Computed values

## La2Zr2O7 pyrochlore, N incorporated on the O sublattice (N_O), Wyckoff position 48f (0.42, 0.12, 0.12)
r2SCAN with HSE06 band edges results
PL band width W(300 K) for electron capture by the 0 state: 0.67 eV

## Cs3RuCl7 (space group No. 127)
r2SCAN+rVV10 results
occupation n_5p per Cs atom: 6.0
normalized first moment of the occupied Cs 5p projected density of states about the VBM: -6.90 eV
occupation n_4d per Ru atom: 6.2
normalized first moment of the occupied Ru 4d projected density of states about the VBM: -3.43 eV
occupation n_3p per Cl atom: 5.5
normalized first moment of the occupied Cl 3p projected density of states about the VBM: -2.31 eV

## ZrTiMnIr (space group No. 216)
DFT-r2SCAN results
C_abs/V of a small sphere in water (400–700 nm): 7.7 μm²/μm³
C_abs/V of a small sphere in water (700–1350 nm): 2.8 μm²/μm³

## Zn2STe (space group P3m1), +1.2% biaxial strain in the (11-20) plane
DFT-r2SCAN results
remark: without LO-TO splitting
top zone-centre optical mode: 321 cm-1